Computed values

Within DFT (r2SCAN), Hf₃InO (space group Cmcm, #63) is found to have a unit-cell volume (Z = 4) of 354.2 Å³ and a volume per atom of 17.71 Å³.

Within DFT (r2SCAN), Li6BeZrF12 (space group I41/amd) is found to have a unit-cell volume (Z = 4) of 787.2 Å³.

CrMnSe₂ (space group P4/mmm, #123) was studied in SevenNet-l3i5 (machine-learned potential), where its unit-cell volume equals 76.26 Å³, its number of atoms in the cell equals 4 and its volume per atom equals 19.07 Å³.

ordered AlTe₀.₂₅S₀.₇₅ (space group Cm, #8) was studied in r2SCAN+D3(BJ), where its unit-cell volume (16 atoms) equals 391.9 Å³.

Within hybrid DFT (HSE06), Ba₃Sr₃P₃ICl₂ (space group Cm, #8) is found to have a unit-cell volume (24 atoms) of 832.6 Å³ and a volume per atom of 34.69 Å³.

Within MS0, ordered LuTe₀.₅S₀.₅ (space group R3̄m, #166) is found to have a unit-cell volume (hexagonal axes) of 275.2 Å³ and a number of atoms in the cell of 12.

MnCO₃ (space group R3, #146) was studied in hybrid DFT (HSE06), where its unit-cell volume (hexagonal axes) equals 1259 Å³ and its number of atoms in the cell equals 120.

ZnC₄H₂O₄·2H₂O (space group P2₁/c, #14) was studied in r2SCAN+rVV10, where its unit-cell volume equals 295.5 Å³ and its number of atoms in the cell equals 34.